DFT results

MgLiBr₃ in C2/m, monoclinic; r2SCAN+rVV10; energy above hull: 30 meV/atom; cohesive energy: 3.27 eV/atom; density: 3.72 g/cm³